{"formula": "AlAgSiSe4", "sg": "I-4, no. 82", "case": "Ti incorporated on the Al sublattice, growth conditions most conducive to defect formation", "xc": "r2SCAN+rVV10 with HSE06 band edges", "defect formation enthalpy with the Fermi energy at midgap [eV]": 1.11}
{"formula": "SnHgCu2Te2Se2", "sg": "C2, no. 5", "case": "missing Hg atom, growth conditions most conducive to defect formation", "xc": "r2SCAN+rVV10 with HSE06 band edges", "defect formation enthalpy with the Fermi energy at midgap [eV]": 0.99}
{"formula": "NASICON-type NaHf2As3O12", "case": "Mg incorporated on the Na sublattice, growth conditions most conducive to defect formation", "xc": "r2SCAN with HSE06 band edges", "defect formation enthalpy with the Fermi energy at midgap [eV]": 1.22}
{"formula": "Mg2C3", "sg": "C2/m, no. 12", "case": "missing Mg atom, growth conditions most conducive to defect formation", "xc": "r2SCAN with HSE06 band edges", "remark": "further charges may be stable", "defect formation enthalpy with the Fermi energy at midgap [eV]": 2.10}
{"formula": "ordered Ga1.5Al0.5O3", "sg": "P-1, no. 2", "case": "Al interstitial, growth conditions most conducive to defect formation", "xc": "r2SCAN with HSE06 band edges", "remark": "further charges may be stable", "defect formation enthalpy with the Fermi energy at midgap [eV]": 2.13}
{"formula": "CaZr(SO4)3", "sg": "R3c", "case": "interstitial H, in the growth that favours it most", "xc": "r2SCAN with HSE06 band edges", "defect formation enthalpy with the Fermi energy at midgap [eV]": 0.76}
{"formula": "SmSeO3Cl", "sg": "Pnma, no. 62", "case": "C incorporated on the O sublattice, Wyckoff 4c, x = 0.25, y = 0.25, z = 0.81, at equilibrium with the competing phases the host would decompose into", "xc": "r2SCAN with HSE06 band edges", "remark": "further charges may be stable", "defect formation enthalpy with the Fermi energy at midgap [eV]": 5.63}
{"formula": "AgK2As3Se6", "sg": "P21/c, no. 14", "case": "antisite As on the Ag sublattice, growth conditions most conducive to defect formation", "xc": "r2SCAN+rVV10 with HSE06 band edges", "remark": "further charges may be stable", "defect formation enthalpy with the Fermi energy at midgap [eV]": 1.11}
{"formula": "VCu2RbS4", "sg": "Ama2, no. 40", "case": "F incorporated on the S sublattice, 4b (0.25 0.3 0.51), allowed μi giving the lowest defect E_form", "xc": "r2SCAN with HSE06 band edges", "remark": "further charges may be stable", "defect formation enthalpy with the Fermi energy at midgap [eV]": 1.05}